{"compound": "Be3HgZn3S7", "space_group": "R3m", "method": "PET-OMat-S (machine-learned potential)", "mean atomic volume [Å³/atom]": 18.5}
{"compound": "ordered AgIn₀.₅Al₀.₅Te₂", "space_group": "I4̄, no. 82", "system": "point defect Va_{Te}", "method": "r2SCAN+rVV10 with HSE06 band edges", "E(+2/0) - E_VBM [eV]": 0.25, "E_CBM - E(+2/0) [eV]": 1.27, "E(0/-1) - E_VBM [eV]": 0.83, "E_CBM - E(0/-1) [eV]": 0.69, "E(-1/-2) - E_VBM [eV]": 1.22, "E_CBM - E(-1/-2) [eV]": 0.30}
{"compound": "Co₈InO₄(PO₄)₃F₄", "space_group": "P1, no. 1", "method": "r2SCAN+U", "crystal density [g/cm³]": 4.56, "ΔE vs. competing phases [meV/atom]": 109}
{"compound": "thallium strontium oxide Tl₂SrO₂", "space_group": "P6₃mc, no. 186", "method": "rev-vdW-DF2", "mean atomic volume [Å³/atom]": 21.1}